DFT results

Crystal  Space group  Functional  Valence-band effective DOS at 300 K [cm^-3]  Spacing between the uppermost valence band and the next one of like spin [eV]  Splitting between the highest spin-up and highest spin-down valence states [eV]
CsPbMnCl6  P1, No. 1  r2SCAN+U+rVV10  2.5e+20  0.39  0.50
Ni5O6  C2/m, No. 12  r2SCAN+U  7.8e+19  0.17  0.22
Al2AmS4  Cccm, No. 66  DFT (r2SCAN)  1e+21  0.00  2.71
HgCo(SCN)4  I-4  DFT (r2SCAN)  2.9e+20  0.04  0.45